When NiPS [P213] is calculated with r2SCAN, the energy above the convex hull is 32 meV/atom, the E_coh is 4.09 eV atom⁻¹, the N(EF) is 0.53 per eV per atom, the bare Sommerfeld coefficient is 3.75 mJ/(mol K²) and the crystal density is 4.75 g/cm3.